{"formula": "orthorhombic CsRu2Se3", "sg": "Cmcm, #63", "xc": "r2SCANh", "total spin moment [μB/formula unit]": 0.00}
{"formula": "S2O2Cl5", "sg": "R3", "xc": "r2SCAN+D4", "magnetic moment per formula unit [μB]": 0.00}
{"formula": "Fe2Ru3RhSn2", "sg": "I-42d", "xc": "r²SCAN", "net magnetic moment [μB/formula unit]": 9.15}
{"formula": "tetragonal CuGaTe2", "sg": "P-4m2, #115", "xc": "r²SCAN", "net moment per formula unit [μB]": 0.00}
{"formula": "ThZnSi", "sg": "P-6m2", "xc": "PBEsol", "total spin moment [μB/formula unit]": 0.00}
{"formula": "tetragonal HfFeRh4Zn2", "sg": "P4/mmm, #123", "xc": "r²SCAN", "net magnetic moment [μB per formula unit]": 4.35}
{"formula": "orthorhombic Sn2(BF4)F3", "sg": "Ima2, #46", "xc": "r2SCAN+rVV10", "total spin moment [μB/formula unit]": 0.00}
{"formula": "triclinic Br3Cl", "sg": "P-1, #2", "xc": "rev-vdW-DF2", "magnetic moment [μB per formula unit]": 0.00}
{"formula": "cubic Ni4N", "sg": "Pm-3m, #221", "xc": "r²SCAN", "remark": "the magnetic order is undecided", "net moment [μB/formula unit]": 0.84}
{"formula": "orthorhombic Cs2TlAs3P4", "sg": "Pnma, #62", "xc": "r2SCAN+rVV10", "total spin moment [μB per formula unit]": 0.00}
{"formula": "monoclinic Ni5Sb2", "sg": "C2/m, #12", "xc": "PBE", "net magnetic moment per formula unit [μB]": 0.00}
{"formula": "orthorhombic Y2O2(CO3)", "sg": "Cmcm, #63", "xc": "r2SCAN+D4", "magnetic moment per formula unit [μB]": 0.00}